With BEEF-vdW, we obtain for the Au-Ni compound Au7Ni (space group I4/mmm) a volume of the conventional unit cell (16 atoms) of 283.1 Å³.